{"compound": "Hg2CuTi-type CrFe₂Ga", "method": "DFT-r2SCAN", "total spin moment per formula unit [μB]": 7.53}